Compound, Symmetry, Theory, Superconducting transition temperature from anisotropic Eliashberg theory [K], measured
Sn2 Sr1, Imma, anisotropic Eliashberg theory in PBEsol, 2.8, -
B1 Ca1 N1 Pd1, P4/nmm, anisotropic Eliashberg theory in PBEsol, 0.4, -
NaCl-type yttrium monoselenide, -, anisotropic Eliashberg theory in PBEsol, 4.4, superconducting temperature = 2.5 K (NaCl type)
Y1 Zr2, P6/mmm, anisotropic Eliashberg theory in PBEsol, 3.8, -
Al1 B1 Mo2, P6_3/mmc, anisotropic Eliashberg theory in PBEsol, 0.2, -
Ca1 Cu1 Si1, P-6m2, anisotropic Eliashberg theory in PBEsol, 3.4, -
TiN (titanium nitride), P6_3/mmc, anisotropic Eliashberg theory in PBEsol, 4.3, "TiN (fcc, Fm-3m): superconducting temperature = 4.8 K"
Be4 Cu1 Pt1, F-43m, anisotropic Eliashberg theory in PBEsol, 0.0, -
Be1 Si1 Sr1, P-6m2, anisotropic Eliashberg theory in PBEsol, 1.4, -
Zr4Ni4Pb3Bi, P-43m, anisotropic Eliashberg theory in PBEsol, 0.0, -
P2 Th1 Zr1, R-3m, anisotropic Eliashberg theory in PBEsol, 0.1, -
In5 La1 Rh1, P4/mmm, anisotropic Eliashberg theory in PBEsol, 0.0, -